W₂O₄NCl (Pm)
functional: r2SCAN+D4
net spin moment: 0.00 μB/atom

CaGa2P2 (R-3m)
functional: PBE
net spin moment: 0.00 μB/atom

Rh₂LaSi₂ (I4/mmm)
functional: PBEsol
net spin moment: 0.00 μB/atom

(C₁₂H₈Cl)Cl (P2₁)
functional: r2SCAN+D4
net spin moment: 0.00 μB/atom

NbWO5Cl (Pm)
functional: r2SCAN+rVV10
net spin moment: 0.00 μB/atom

AuTlRb₂S₂ (C2)
functional: r2SCAN+rVV10
net spin moment: 0.00 μB/atom

Cu3Al2Te4I (I-4m2)
functional: r2SCANh
net spin moment: 0.00 μB/atom

Co2NBr (C2)
functional: r2SCAN+rVV10
net spin moment: 0.00 μB/atom

PtAc₂ (Fd-3m)
functional: r2SCAN
net spin moment: 0.00 μB/atom

ScAl4B (P6/mmm)
functional: r2SCAN
net spin moment: 0.00 μB/atom

Zn₂CaSi₂ (I4/mmm)
functional: PBE
net spin moment: 0.00 μB/atom

Ru2SiB2 (I4/mmm)
functional: r2SCAN
net spin moment: 0.00 μB/atom

Sn₆Mn₆Mg (P6/mmm)
functional: r2SCAN
net spin moment: 0.00 μB/atom

PbCs₂F₆ (P-31m)
functional: HSEsol
net spin moment: 0.00 μB/atom

NiCa (R-3m)
functional: r2SCAN
net spin moment: 0.00 μB/atom

NH₄PBr₄ (C2/m)
functional: r2SCAN+D4
net spin moment: 0.00 μB/atom